Calculated properties

Task: estimate the r²SCAN result for AuRuV [P4/nmm, No. 129].
Answer: states at Fermi level with spin-orbit coupling 0.50 per eV per atom

Task: estimate the r²SCAN result for Rh₂Nb₅Ta [P4̄m2, No. 115].
Answer: states at Fermi level with spin-orbit coupling 0.53 per eV per atom and cohesive energy with spin-orbit coupling 6.55 eV/atom

Q: What does r²SCAN give for BiPdSnO6 [P-31c]?
A: The states at Fermi level with spin-orbit coupling is 0.38 per eV per atom.

Q: What does r²SCAN give for V4Ru3Pt2 [C2/m]?
A: The states at Fermi level with spin-orbit coupling is 0.75 per eV per atom and the cohesive energy with spin-orbit coupling is 5.57 eV/atom.

Q: What does r²SCAN give for HfZrTiNi2Pd2As4 [Pm]?
A: The states at Fermi level with spin-orbit coupling is 0.13 per eV per atom.

Task: estimate the r²SCAN result for PtPd₉Nb₂ [P4/mmm, No. 123].
Answer: states at Fermi level with spin-orbit coupling 0.36 per eV per atom

Q: What does r²SCAN give for Ta2Nb10RhAu3 [Pmmm]?
A: The states at Fermi level with spin-orbit coupling is 1.31 per eV per atom.

Task: estimate the r²SCAN result for Pd2AgTl [P4/mmm].
Answer: states at Fermi level with spin-orbit coupling 0.17 per eV per atom

Task: estimate the r²SCAN result for Al₉Ni₃Hf₂ [C2/c, No. 15].
Answer: states at Fermi level with spin-orbit coupling 0.36 per eV per atom and cohesive energy with spin-orbit coupling 4.65 eV/atom

Q: What does r²SCAN give for Th2CP [R-3m]?
A: The states at Fermi level with spin-orbit coupling is 0.41 per eV per atom.

Task: estimate the r²SCAN result for NpCeN₃ [Pnma, No. 62].
Answer: states at Fermi level with spin-orbit coupling 0.58 per eV per atom

Task: estimate the r²SCAN result for AlCuPt [Fdd2, No. 43].
Answer: states at Fermi level with spin-orbit coupling 0.20 per eV per atom and cohesive energy with spin-orbit coupling 4.86 eV/atom

Task: estimate the r²SCAN result for Al₂Ta₃N [P4₁32, No. 213].
Answer: states at Fermi level with spin-orbit coupling 0.25 per eV per atom and cohesive energy with spin-orbit coupling 6.48 eV/atom

Q: What does r²SCAN give for Li3PrSb2 [P-3m1]?
A: The states at Fermi level with spin-orbit coupling is 0.03 per eV per atom.

Task: estimate the r²SCAN+rVV10 result for CaHfBi2 [R-3m].
Answer: states at Fermi level with spin-orbit coupling 0.23 per eV per atom

Q: What does r²SCAN give for Sn₂Ni₉Mo [P4/mmm, No. 123]?
A: The states at Fermi level with spin-orbit coupling is 0.80 per eV per atom.